According to DFT (PBEsol), Rb<sub>2</sub>KTcO<sub>4</sub> [#82] (at 2.5 GPa) (remark: without LO-TO splitting) has a highest optical phonon frequency at Γ of 809 cm^-1.